First-principles data

monoclinic RbNaTlSe₂ in C2/m, monoclinic / r²SCAN+rVV10 / formation energy relative to the convex hull: 70 meV/atom / E_coh per atom: 2.85 eV per atom / DOS at EF: 0.10 per eV per atom / γ_bare: 1.15 mJ/(mol K²) / theoretical density: 4.61 g/cm^3 / formation energy per atom including spin-orbit coupling: -0.899 eV per atom
monoclinic CuBS₂ in P2₁, monoclinic / r²SCAN / Cv(50 K): 18.4 J/(mol K) / Cv(100 K): 40.8 J/(mol K) / Cv(200 K): 66.4 J/(mol K) / Cv(298 K): 78.8 J/(mol K) / Cv(600 K): 92.8 J/(mol K) / Cv(1000 K): 97.2 J/(mol K)